In3AgAs2Se2 (space group P-4m2, #115) by MS0 → volume 28.4 Å³/atom
SnInCa4N2 (space group Amm2, #38) by r2SCAN → shear modulus 37.0 GPa, Young's modulus 90.0 GPa, Poisson ratio 0.21, density 4.03 g/cm³, hydrostatic bulk modulus 51.8 GPa, universal anisotropy index 0.41
GaZn4La2Ge3 (space group P-4m2, #115) by r2SCAN → colour CIELAB (L*) 80, colour CIELAB (a*) 0.00, colour CIELAB (b*) 0.00, colour CIELAB (C*) 0.00
Cr2TiO4 (space group I41/amd) by r2SCAN+U → highest phonon frequency 811 cm-1, highest longitudinal phonon frequency at gamma 801 cm-1, mean phonon frequency 359 cm-1, Debye temperature of the mean phonon frequency 689 K, widest phonon gap 132 cm-1, zero point energy 66.8 meV/atom